Calculated properties

compound  space group  system  theory  remark  result
VAu  P4/nmm, tetragonal  -  MACE-MPA-0 (machine-learned potential)  -  lowest optical phonon at the zone centre (negative if imaginary) 80.49 cm⁻¹
Ag₃TaSSe₃  R3m, rhombohedral  -2.25% (0001) biaxial strain, out-of-plane dimension fixed  DFT-r2SCAN  -  lowest optical phonon at the zone centre (negative if imaginary) 32.33 cm⁻¹; mean electronic relative permittivity 5.091; long-wavelength refractive index (mean over directions) 2.256
MgCd₂Zn₂S₅  Imm2, orthorhombic  -  BLYP  -  lowest optical phonon at the zone centre (negative if imaginary) 47.56 cm⁻¹
GeTiO₄  Cc, monoclinic  (100) plane strained biaxially by +2%  DFT-PBEsol  -  lowest optical phonon at the zone centre (negative if imaginary) 18.64 cm⁻¹
Mo₃Ge₂Si₄  C222, orthorhombic  -  SevenNet-l3i5 (machine-learned potential)  -  lowest optical phonon at the zone centre (negative if imaginary) 91.01 cm⁻¹
SnSi6C  P3m1  at 5 GPa  DFT-HSE06  -  lowest optical phonon at the zone centre (negative if imaginary) 29.04 cm⁻¹
MgScHf  P4/nmm, tetragonal  -  DFT-PBEsol  -  lowest optical phonon at the zone centre (negative if imaginary) 63.25 cm⁻¹; resistivity from phonons at 300 K (in the basal plane) 27.59 μΩ cm; resistivity from phonons at 300 K (along c) 85.78 μΩ cm; electron-phonon coupling constant λ 0.418; electrons' mean free path at 300 K 7.542 nm
TiNiAs  P63/mmc  -  DFT-r2SCAN  doubtful: it relaxed to a cell whose proportions differ from the given one's by over 8%  lowest optical phonon at the zone centre (negative if imaginary) -37.14 cm⁻¹
Zr2Co2Ag  P4/mbm  -  PET-OMat-S (machine-learned potential)  -  lowest optical phonon at the zone centre (negative if imaginary) 89.86 cm⁻¹
Ba3OS2  P-3m1  +2.4% uniaxial strain along [1-100], other dimensions held  DFT-r2SCAN  -  lowest optical phonon at the zone centre (negative if imaginary) 26.89 cm⁻¹
BeHg₂ZnTe₄  R3m, rhombohedral  (10-10) plane strained biaxially by +1.2%  DFT-PBEsol  -  lowest optical phonon at the zone centre (negative if imaginary) 19.27 cm⁻¹
Ag₂CuIn  I4/mmm, tetragonal  lattice fixed to that of Pd₂CuIn  DFT-r2SCAN  -  lowest optical phonon at the zone centre (negative if imaginary) 126.1 cm⁻¹
TaW3Mo4  Pmmm  -  DFT-HSE06  -  lowest optical phonon at the zone centre (negative if imaginary) 103.6 cm⁻¹
TiCu₂Al  Fm-3m, cubic  (001) plane strained biaxially by -1.6%  PET-OMat-S (machine-learned potential)  -  lowest optical phonon at the zone centre (negative if imaginary) 143.6 cm⁻¹
AgCuAl₂Se₄  I-4, tetragonal  -  PET-MAD-S 1.6+D3(BJ) (machine-learned potential)  -  lowest optical phonon at the zone centre (negative if imaginary) 40.83 cm⁻¹
Sc₂YAlN₄  P3m1, trigonal  -  DFT-PBEsol  -  lowest optical phonon at the zone centre (negative if imaginary) 133.3 cm⁻¹; mean electronic relative permittivity 6.803; long-wavelength refractive index (mean over directions) 2.608